Calculations on In5BAs6 in Pm with TASK yield a strong optical absorption onset E_onset at 10 μm⁻¹ of 1.943 eV, a R(589 nm) of 33.01 %, a n(589 nm) of 3.600, an extinction coefficient κ (λ = 589 nm) of 0.579, a n(193 nm) of 1.697 and an extinction coefficient κ (λ = 193 nm) of 2.317. Calculations on MgAg2GeSe4 in C2 with sX-LDA yield a strong optical absorption onset E_onset at 10 μm⁻¹ of 2.344 eV, a R(589 nm) of 25.13 %, a n(589 nm) of 2.985, an extinction coefficient κ (λ = 589 nm) of 0.264, a n(193 nm) of 2.457 and an extinction coefficient κ (λ = 193 nm) of 1.408.